Simulation summary

rhombohedral La<sub>2</sub>NiCoO<sub>6</sub> (space group R-3) was studied in r²SCAN+U, where its total magnetic moment per atom equals 0.3 μ_B/atom.